{"formula": "tetragonal Hg2AuAlTe4", "sg": "No. 121", "xc": "r²SCAN+rVV10", "unit cell volume [Å³]": 513.9, "number of atoms in the cell": 16}
{"formula": "CaCdPb", "sg": "P-62m", "xc": "MACE-MPA-0 (machine-learned potential)", "unit cell volume (Z = 3) [Å³]": 254.7}
{"formula": "Zr4C3N", "sg": "Pm-3m", "xc": "DFT (PBEsol)", "volume of the unit cell [Å³]": 99.59, "number of formula units Z": 1}
{"formula": "tetragonal SrPbO3", "sg": "No. 140", "xc": "DFT (PBEsol)", "cell volume V (20 atoms) [Å³]": 295.1, "volume per atom [Å³]": 14.76}
{"formula": "antifluorite Li2O", "xc": "DFT (PBEsol)", "unit-cell volume [Å³]": 96.06, "number of atoms in the cell": 12, "volume per atom [Å³]": 8.005}
{"formula": "trigonal TiCo2Al3", "sg": "No. 164", "xc": "DFT (PBE)", "cell volume [Å³]": 82.74, "number of formula units Z": 1, "volume per atom [Å³]": 13.79}
{"formula": "rhombohedral Sc4YN5", "sg": "No. 166", "xc": "DFT-LDA", "cell volume (hexagonal axes, Z = 3) [Å³]": 345.3}
{"formula": "cubic TaRhCu4", "sg": "No. 216", "xc": "r2SCAN meta-GGA", "unit-cell volume (24 atoms) [Å³]": 301.7}
{"formula": "cubic CsAu", "sg": "No. 225", "xc": "SevenNet-0 (machine-learned potential)", "unit-cell volume (8 atoms) [Å³]": 425.1, "volume per atom [Å³]": 53.14}
{"formula": "trigonal Tl2HgO2", "sg": "No. 164", "xc": "r²SCAN+rVV10", "volume of the conventional unit cell [Å³]": 111.9, "number of atoms in the cell": 5}
{"formula": "hexagonal WPtCu", "sg": "No. 187", "xc": "HSE06 hybrid DFT", "cell volume V (Z = 1) [Å³]": 42.14, "volume per atom [Å³]": 14.05}
{"formula": "trigonal Zr3Te2S4", "sg": "No. 164", "xc": "HSE06+D3", "cell volume (9 atoms) [Å³]": 210.2, "volume per atom [Å³]": 23.36}
{"formula": "trigonal Li2SiF6", "sg": "No. 162", "xc": "DFT (PBEsol)", "unit cell volume (9 atoms) [Å³]": 82.63}
{"formula": "rock salt BaTe", "sg": "No. 225", "xc": "r2SCAN meta-GGA", "unit-cell volume (Z = 4) [Å³]": 352.3}
{"formula": "trigonal Mg6IrAg2", "sg": "No. 164", "xc": "r2SCAN meta-GGA", "unit cell volume [Å³]": 164.6, "number of atoms in the cell": 9}
{"formula": "orthorhombic InCl", "sg": "No. 63", "xc": "rev-vdW-DF2", "unit cell volume [Å³]": 233.8, "number of atoms in the cell": 8}